Computed values

At the r2SCAN level, Co₃MoGe₄ (No. 146) (remark: another spin order may be lower) shows a total magnetic moment of 2.93 μB per formula unit.

According to r2SCAN, LiIO₄ (No. 88) has a magnetic moment of 0.00 μB/formula unit.

According to r2SCAN, Ga₉Co₂Ca (No. 191) has a total magnetic moment per formula unit of 0.00 μB.

According to LDA (VWN), Pd₅Co (No. 189) has a total magnetic moment per formula unit of 3.87 μB.

According to r2SCAN+U+rVV10, V₃BrCl₇ (No. 8) has a net moment of 7.00 μB/formula unit.

At the r2SCAN level, ErPm₃ (No. 194) (remark: 4f moments left out) shows a magnetic moment of 0.00 μB/formula unit.

According to r2SCAN, SnNb₃P₂ (No. 187) has a total spin moment per formula unit of 0.00 μB.

At the r2SCAN level, Ti2FePdPt2Al2 (P-4m2) shows a total spin moment of 0.00 μB/formula unit.